- tetragonal FePd2Ga [P4/mmm]: r²SCAN (remark: another spin order may be lower) magnetic moment per formula unit 3.34 μB
- cubic Ti3TaNi12 [Im-3m]: r²SCAN magnetic moment per formula unit 0.00 μB
- PtPdCo2 [Pmmm]: WC (remark: another spin order may be lower) magnetic moment per formula unit 4.53 μB
- Rb2S [Pbcm]: r²SCAN magnetic moment per formula unit 0.00 μB
- tetragonal MgZrBi [P4/nmm]: r²SCAN magnetic moment per formula unit 0.00 μB
- gamma′-tetracobalt nitride: HSEsol magnetic moment per formula unit 6.97 μB
- tetragonal Hf2Ir2Co2InAl [P-4m2]: SCAN (remark: other calculations of this phase find no net moment) magnetic moment per formula unit 2.01 μB
- monoclinic HfZrTi2Mn8 [Cm]: r²SCAN magnetic moment per formula unit 8.25 μB